First-principles data

Crystal	Space group	Case	Theory	Volume [Å³ per atom]
W3Mo4	Fmm2	+1.6% uniaxial strain along [001]	EAM (force field)	15.9